Computed values

According to r²SCAN, Rb₃Bi₂Cl₉ [No. 150] has a net magnetization of 0.00 μB/atom.

According to r²SCAN, Li₂BiSb [No. 225] has a net magnetization of 0.00 μB/atom.

According to r²SCAN, Mn4FeGeSb2 [C2221] has a net magnetization of 2.21 μB/atom.

At the r²SCAN level, LiMo2O4 [R3m] (remark: the magnetic order is undecided) shows a net magnetization of 0.00 μB/atom.

According to r²SCAN, sodium hydroxide (NaOH) [No. 8] has a net magnetization of 0.00 μB/atom.

At the PBE level, Ba₃In₂O₅Cl₂ [No. 139] shows a net magnetization of 0.00 μB/atom.

According to r²SCAN+rVV10, TiCuGa₂ [No. 123] has a net magnetization of 0.00 μB/atom.

According to PBE, LaPt₂Sn₂ [No. 129] has a net magnetization of 0.00 μB/atom.

According to r²SCAN, FeCo₅Pt₂ [No. 123] has a net magnetization of 1.69 μB/atom.

At the r²SCAN level, RbScSiO4 [P31c] shows a net magnetization of 0.00 μB/atom.

At the r²SCAN+D4 level, Si(SO₄)₂ [No. 147] shows a net magnetization of 0.00 μB/atom.

At the r²SCAN level, LaMnGeH [No. 129] shows a net magnetization of 0.00 μB/atom.

According to PBE, RbYbH3 [Pm-3m] has a net magnetization of 0.00 μB/atom.

According to PBE, RuOCl₂ [No. 71] has a net magnetization of 0.00 μB/atom.

According to PBEsol, BaPo(BO₃)₂ [No. 148] has a net magnetization of 0.00 μB/atom.

According to r²SCAN, NaAgMnTe2 [P3m1] has a net magnetization of 0.00 μB/atom.

At the HSEsol level, SrGa2Se4 [Cccm] shows a net magnetization of 0.00 μB/atom.

According to r²SCAN, Mg₂PbN [No. 194] has a net magnetization of 0.00 μB/atom.

According to r²SCAN, BaBe₂(PO₄)₂ [No. 147] has a net magnetization of 0.00 μB/atom.

According to r²SCAN, CrMnAs2 [P-3m1] has a net magnetization of 1.73 μB/atom.

At the r²SCAN level, Ir₂CoAl [No. 225] shows a net magnetization of 0.68 μB/atom.

At the r²SCAN level, Ca₂MnVO₆ [No. 14] shows a net magnetization of 0.20 μB/atom.

According to r²SCAN, CdPdO3 [R-3] has a net magnetization of 0.00 μB/atom.

At the r²SCAN level, SrPd₂Hg [No. 225] shows a net magnetization of 0.00 μB/atom.

At the r²SCAN+U+rVV10 level, Tl₄Fe₃Cl₁₂ [No. 87] shows a net magnetization of 0.00 μB/atom.

According to r²SCAN, SrRhO₃ [No. 74] has a net magnetization of 0.20 μB/atom.

At the r²SCAN level, NaAlTe2 [I-42d] shows a net magnetization of 0.00 μB/atom.

According to r²SCAN+rVV10, florenskyite (TiFeP) has a net magnetization of 0.00 μB/atom.

At the r²SCAN level, diiron nitride (Fe₂N) [No. 194] shows a net magnetization of 0.00 μB/atom. Experiment gives Fe2N (ζ, Pbcn) a saturation moment per atom of 0.033 μB.

At the r²SCAN+rVV10 level, CsRbMg2Bi2 [P4mm] shows a net magnetization of 0.00 μB/atom.

According to r²SCAN, Ag₆S₅ [No. 1] has a net magnetization of 0.00 μB/atom.

According to r²SCAN, Ni₄BeB₄ [No. 15] has a net magnetization of 0.00 μB/atom.